First-principles data

With HSE06, we obtain for orthorhombic LiSCN (lithium thiocyanate) (space group Pmn2₁) a theoretical smallest direct band-gap energy E_g,dir of 4.65 eV.

With r2SCAN+rVV10, we obtain for orthorhombic W₂Tl₂O₇ (space group Amm2) a net spin moment of 0.00 μ_B/atom.

Calculations on a 2D form of monoclinic ordered MoSe₀.₅S₁.₅ (space group Cm) (2L) with PBE+D3(BJ) yield a cleavage energy E_cl of 0.54 J m⁻².

Calculations on Sc2CBr2 (space group P-3m1) with HSE06 yield a theoretical smallest direct band-gap energy E_g,dir of 2.02 eV.

Calculations on monoclinic ordered Sr₀.₅Ca₀.₅SiN₂ (space group P2₁) with HSE06 yield a theoretical band-gap energy of 4.68 eV.

With r2SCAN+rVV10, we obtain for RbLuSn2Se6 (space group P1) a crystal density of 5.12 g/cm3 and a cohesive energy of 3.82 eV atom⁻¹.

With PET-OMat-S (machine-learned potential), we obtain for trigonal Al₂RhIr (space group P3m1) an elastic constant C44 of 21.41 GPa, a Hill-averaged Poisson ratio of 0.349, a v_L (polycrystal) of 4.811 km/s, a shear sound speed (polycrystalline) of 2.315 km/s and an elastic Debye temperature θ_D of 316.1 K.

Calculations on hexagonal NiLuAs (space group P6₃/mmc) with r²SCAN yield a net spin moment of 0.00 μ_B/atom.